DFT results

r2SCAN+rVV10 predicts that monoclinic Am₂Cl₈Fr in C2/m has a V_zz at the Fr nucleus of 3.12 ×10²¹ V/m² and an asymmetry parameter of the electric field gradient at Fr of 0.72.

r2SCAN predicts that tetragonal Hf₂Si₂Ta in P4/mbm has a V_zz at the Hf nucleus of -11.1 ×10²¹ V/m², an asymmetry parameter of the electric field gradient at Hf of 0.31, a size of the Hf NMR quadrupolar coupling C_Q of 907 MHz, a max. NQR freq. (Hf) of 192 MHz, a V_zz at the Ta nucleus of 3.22 ×10²¹ V/m² and an asymmetry parameter of the electric field gradient at Ta of 0.00.

r2SCAN gives monoclinic Pd₄Si₂Sr₃ in C2/m a V_zz at the Si nucleus of 2.75 ×10²¹ V/m² and an asymmetry parameter of the electric field gradient at Si of 0.00.

r2SCAN+rVV10 predicts that orthorhombic La₃P₂S in Immm has a V_zz at the P nucleus of -0.28 ×10²¹ V/m², an asymmetry parameter of the electric field gradient at P of 0.95, a V_zz at the S nucleus of 0.50 ×10²¹ V/m², an asymmetry parameter of the electric field gradient at S of 0.45, a size of the S NMR quadrupolar coupling C_Q of 0.841 MHz and a max. NQR freq. (S) of 0.435 MHz.

r2SCAN gives orthorhombic Ni₃RuV₄Zr₄ in Amm2 a V_zz at the Ru nucleus of -4.88 ×10²¹ V/m², an asymmetry parameter of the electric field gradient at Ru of 0.88, a size of the Ru NMR quadrupolar coupling C_Q of 54.2 MHz and a max. NQR freq. (Ru) of 14.6 MHz.

r2SCAN gives monoclinic Hf₅N₅Ti in C2/m a V_zz at the Ti nucleus of -2.10 ×10²¹ V/m², an asymmetry parameter of the electric field gradient at Ti of 0.89, a size of the Ti NMR quadrupolar coupling C_Q of 12.5 MHz and a max. NQR freq. (Ti) of 2.46 MHz.

r2SCAN predicts that monoclinic AsGaS₂Y₄ in P2/m has a V_zz at the Ga nucleus of 7.99 ×10²¹ V/m², an asymmetry parameter of the electric field gradient at Ga of 0.29, a size of the Ga NMR quadrupolar coupling C_Q of 33.0 MHz, a max. NQR freq. (Ga) of 16.8 MHz, a V_zz at the As nucleus of 2.39 ×10²¹ V/m² and an asymmetry parameter of the electric field gradient at As of 0.42.

r2SCAN+rVV10 gives C38H32As2 in C2 a V_zz at the As nucleus of -25.4 ×10²¹ V/m², an asymmetry parameter of the electric field gradient at As of 0.03, a size of the As NMR quadrupolar coupling C_Q of 191 MHz and a max. NQR freq. (As) of 95.5 MHz.